Simulation summary

Crystal	Symmetry	Functional	Result
Tl2ZnGeSe4	I-42m	r2SCAN+rVV10 shifted to the HSE06 gap	ordinary refractive index at 589 nm 3.57; refractive index at 589 nm for light polarized along c 3.56
La2PH3	P-3m1, trigonal	r2SCAN shifted to the HSE06 gap	ordinary refractive index at 589 nm 3.77; refractive index at 589 nm for light polarized along c 3.69
Mo2BaF8	Immm, orthorhombic	r2SCAN+U shifted to the HSE06 gap	n_a(589 nm) 1.66; refractive index at 589 nm for light polarized along b 1.62; refractive index at 589 nm for light polarized along c 1.69
Sr2ZnTeS5	Cmc21	r2SCAN shifted to the HSE06 gap	n_a(589 nm) 3.99; refractive index at 589 nm for light polarized along b 3.08; refractive index at 589 nm for light polarized along c 3.26
WPaO4	I-4m2, tetragonal	r2SCAN+U shifted to the HSE06 gap	ordinary refractive index at 589 nm 2.49; refractive index at 589 nm for light polarized along c 2.84
FeVP2O8F2	P-1, triclinic	r2SCAN+U shifted to the HSE06 gap	refractive index at 589 nm for light polarized at 42° to b 1.97; refractive index n for 589 nm light polarised at 29° to the c axis 2.48; n (λ = 589 nm, E at 5° to a) 2.63
N2H8VO8P2	P4bm, tetragonal	r2SCAN+U+rVV10 shifted to the HSE06 gap	ordinary refractive index at 589 nm 1.61; refractive index at 589 nm for light polarized along c 1.70
VTaZrO6	P4_2nm, tetragonal	r2SCAN+U shifted to the HSE06 gap	ordinary refractive index at 589 nm 2.17; refractive index at 589 nm for light polarized along c 2.26
MnZnF4	P2_1/c, monoclinic	r2SCAN+U shifted to the HSE06 gap	n (λ = 589 nm, E at 33° to a) 1.51; refractive index at 589 nm for light polarized along b 1.51; refractive index n for 589 nm light polarised at 54° to the c axis 1.53
Ba2Cm(BO3)2Cl	P2_1/m, monoclinic	r2SCAN shifted to the HSE06 gap	refractive index n for 589 nm light polarised at 37° to the c axis 1.74; refractive index at 589 nm for light polarized along b 1.79; n (λ = 589 nm, E at 32° to a) 1.80
SrGd2Al2O7	I4/mmm	r2SCAN shifted to the HSE06 gap	ordinary refractive index at 589 nm 1.96; refractive index at 589 nm for light polarized along c 1.98
C5H13NO	P2_1/c, monoclinic	r2SCAN+rVV10 shifted to the HSE06 gap	refractive index at 589 nm for light polarized along b 1.57; n (λ = 589 nm, E at 41° to a) 1.57; refractive index n for 589 nm light polarised at 31° to the c axis 1.59
Rb2LiCrCl6	P-3m1	r2SCAN+U+rVV10 shifted to the HSE06 gap	ordinary refractive index at 589 nm 1.79; refractive index at 589 nm for light polarized along c 1.80
ZnCdCs2P2	Ibam, orthorhombic	r2SCAN+rVV10 shifted to the HSE06 gap	n_a(589 nm) 3.43; refractive index at 589 nm for light polarized along b 2.95; refractive index at 589 nm for light polarized along c 3.41
Cu5O10As2	P-1, triclinic	r2SCAN shifted to the HSE06 gap	n (λ = 589 nm, E at 43° to a) 1.98; refractive index at 589 nm for light polarized at 23° to b 2.14; refractive index n for 589 nm light polarised at 44° to the c axis 2.22
MoGd2O6	I-42m, tetragonal	r2SCAN shifted to the HSE06 gap	ordinary refractive index at 589 nm 2.06; refractive index at 589 nm for light polarized along c 2.10